{"compound": "GaLiO6Si2", "space_group": "C2", "system": "temperature: 1200", "method": "PET-MAD corrected by r²SCAN", "average coefficient of linear thermal expansion between 300 K and 1200 K from MD simulations using a DFT-corrected machine-learning potential [ppm/K]": -0.3, "α_max − α_min among the a, b and c axes (300 K to 1200 K, MD, DFT-corrected potential) [ppm/K]": 8.2, "magnitude of the mean linear thermal expansion coefficient from 300 to 1200 K [ppm/K]": 0.3}